| compound | space group | functional | remark | result | experimental value |
|---|---|---|---|---|---|
| rhombohedral Li16Ta2ON8 | #148 | r²SCAN | - | energy above the hull (EAH) 0.0 meV atom⁻¹; cohesive energy 4.11 eV atom⁻¹; density 3.87 g/cm3; formation energy with SOC -1.057 eV atom⁻¹ | - |
| A-site-ordered spinel CuGaCr4S8 | - | r²SCAN | - | energy above the hull (EAH) 0.0 meV atom⁻¹; cohesive energy 4.16 eV atom⁻¹; density 4.04 g/cm3 | - |
| Ca2MgPN | P4/mmm | r²SCAN | - | energy above the hull (EAH) 62 meV atom⁻¹; cohesive energy 3.92 eV atom⁻¹; density 2.67 g/cm3 | - |
| triclinic C12H12Br2Cl2CuN2 | #2 | r2SCAN+rVV10 | - | energy above the hull (EAH) 234 meV atom⁻¹; cohesive energy 4.63 eV atom⁻¹; density 2.17 g/cm3 | - |
| monoclinic Cs2NaTl3I6 | #12 | r2SCAN+rVV10 | - | energy above the hull (EAH) 53 meV atom⁻¹; cohesive energy 2.69 eV atom⁻¹; density 5.11 g/cm3; formation energy with SOC -1.106 eV atom⁻¹ | - |
| triclinic Y6OsI10 | #2 | r2SCAN+rVV10 | - | energy above the hull (EAH) 0.0 meV atom⁻¹; cohesive energy 4.29 eV atom⁻¹; density 5.27 g/cm3; formation energy with SOC -1.378 eV atom⁻¹ | - |
| monoclinic BaCoP | #14 | r²SCAN | - | energy above the hull (EAH) 123 meV atom⁻¹; cohesive energy 4.14 eV atom⁻¹; density 5.34 g/cm3 | - |
| bowieite (Rh2S3) | - | r²SCAN | - | energy above the hull (EAH) 0.0 meV atom⁻¹; cohesive energy 4.57 eV atom⁻¹; density 6.37 g/cm3 | cohesive energy 4.61 eV per atom, density 6.4 g/cm³ (orthorhombic) |
| triclinic RbBi2CuBr8 | #2 | r2SCAN+rVV10 | - | energy above the hull (EAH) 70 meV atom⁻¹; cohesive energy 2.71 eV atom⁻¹; density 4.79 g/cm3; formation energy with SOC -0.824 eV atom⁻¹ | - |
| CuCd2F6 | P42/mnm | r2SCAN+U | - | energy above the hull (EAH) 57 meV atom⁻¹; density 5.40 g/cm3 | - |
| CsK3Cd2H8 | P-3m1 | r²SCAN | - | energy above the hull (EAH) 62 meV atom⁻¹; cohesive energy 1.90 eV atom⁻¹; density 2.58 g/cm3 | - |
| CaReO4I | C2/m | r2SCAN+rVV10 | - | energy above the hull (EAH) 13 meV atom⁻¹; cohesive energy 5.38 eV atom⁻¹; density 4.06 g/cm3; formation energy with SOC -2.068 eV atom⁻¹ | - |
| orthorhombic Gd2HfO5 | #63 | r²SCAN | - | energy above the hull (EAH) 55 meV atom⁻¹; cohesive energy 7.30 eV atom⁻¹; density 7.42 g/cm3; formation energy with SOC -3.725 eV atom⁻¹ | - |
| monoclinic Ga2TeSeS | #9 | r2SCAN+rVV10 | - | energy above the hull (EAH) 40 meV atom⁻¹; cohesive energy 3.47 eV atom⁻¹; density 4.82 g/cm3; formation energy with SOC -0.601 eV atom⁻¹ | - |
| rhombohedral AcMo3(BO3)4 | #155 | r2SCAN+U | - | energy above the hull (EAH) 29 meV atom⁻¹; density 5.42 g/cm3; formation energy with SOC -2.620 eV atom⁻¹ | - |
| tetragonal Sr2CuFeO3S | #129 | r²SCAN | - | energy above the hull (EAH) 0.0 meV atom⁻¹; cohesive energy 5.07 eV atom⁻¹; density 5.26 g/cm3 | - |
| LaSeF | Pnma | r2SCAN+rVV10 | - | energy above the hull (EAH) 104 meV atom⁻¹; cohesive energy 5.88 eV atom⁻¹; density 5.22 g/cm3 | - |
| green phase BaHo2CuO5 | - | r2SCAN+U | 4f levels left out | energy above the hull (EAH) 0.0 meV atom⁻¹; density 8.36 g/cm3; net moment of the non-4f electrons 0.00 μB per formula unit | - |
| Cu6MnTaS8 | P-4m2 | r²SCAN | - | energy above the hull (EAH) 19 meV atom⁻¹; cohesive energy 4.23 eV atom⁻¹; density 4.49 g/cm3; formation energy with SOC -0.591 eV atom⁻¹; E_coh (SOC) 4.19 eV atom⁻¹ | - |
| orthorhombic C5H8N2S | #63 | r2SCAN+rVV10 | - | energy above the hull (EAH) 170 meV atom⁻¹; cohesive energy 4.46 eV atom⁻¹; density 1.41 g/cm3 | - |
| Ca3SnI2 | Immm | r2SCAN+rVV10 | - | energy above the hull (EAH) 66 meV atom⁻¹; cohesive energy 3.42 eV atom⁻¹; density 3.94 g/cm3; formation energy with SOC -1.240 eV atom⁻¹ | - |
| orthorhombic Li5NI2 | #71 | r²SCAN | - | energy above the hull (EAH) 0.0 meV atom⁻¹; cohesive energy 2.84 eV atom⁻¹; density 3.08 g/cm3; formation energy with SOC -0.933 eV atom⁻¹ | - |
| triclinic K2MgHgI6 | #1 | r2SCAN+rVV10 | - | energy above the hull (EAH) 43 meV atom⁻¹; cohesive energy 2.42 eV atom⁻¹; density 4.13 g/cm3; formation energy with SOC -1.093 eV atom⁻¹ | - |
| CH4MoN2O4 | P2/c | r2SCAN+rVV10 | - | energy above the hull (EAH) 21 meV atom⁻¹; cohesive energy 4.76 eV atom⁻¹; density 2.86 g/cm3 | - |
| AcSAt | R-3m | r2SCAN+rVV10 | - | energy above the hull (EAH) 19 meV atom⁻¹; density 6.60 g/cm3; formation energy with SOC -2.060 eV atom⁻¹ | - |
| orthorhombic AgNO3 | #18 | r²SCAN | - | energy above the hull (EAH) 26 meV atom⁻¹; cohesive energy 3.51 eV atom⁻¹; density 4.29 g/cm3 | AgNO3 (orthorhombic, Pbca): density 4352 kg/m³ (293 K) |
| orthorhombic Sr3PbTe4 | #47 | r2SCAN+rVV10 | - | energy above the hull (EAH) 12 meV atom⁻¹; cohesive energy 4.01 eV atom⁻¹; density 5.59 g/cm3; formation energy with SOC -1.608 eV atom⁻¹ | - |
| trigonal HoFeTeO6 | #163 | r2SCAN+U | 4f levels left out | energy above the hull (EAH) 3 meV atom⁻¹; density 6.65 g/cm3; net moment of the non-4f electrons 0.00 μB per formula unit; formation energy with SOC -2.202 eV atom⁻¹ | - |
| rhombohedral CsAtO3 | #160 | r²SCAN | - | energy above the hull (EAH) 0.0 meV atom⁻¹; density 6.66 g/cm3; formation energy with SOC -0.870 eV atom⁻¹ | - |
| monoclinic Sr2YTcO6 | #14 | r²SCAN | - | energy above the hull (EAH) 0.0 meV atom⁻¹; cohesive energy 5.98 eV atom⁻¹; density 5.53 g/cm3 | - |
| La2Cu2Ge | C2/m | r²SCAN | - | energy above the hull (EAH) 90 meV atom⁻¹; cohesive energy 4.36 eV atom⁻¹; density 6.72 g/cm3 | - |
| C28H22N4O2 | P-1 | r2SCAN+rVV10 | - | energy above the hull (EAH) 229 meV atom⁻¹; cohesive energy 5.24 eV atom⁻¹; density 1.40 g/cm3 | - |